DFT results

1. NaMgCdAlTe$_{4}$ [No. 82]: r2SCAN with the gap of HSE06, with independent particles extinction coefficient κ of the film at a wavelength of 248 nm 1.53, n (film, λ = 248 nm) 2.84